DFT results

At the r²SCAN level, Mg12Pd5Ga2 [C2/m] shows a formation energy of -0.42 eV atom⁻¹.